Calculated properties

Q: What does r2SCAN+rVV10 give for the (110) surface of SnSiSe4 in I-4?
A: The surface energy is 0.48 J m⁻².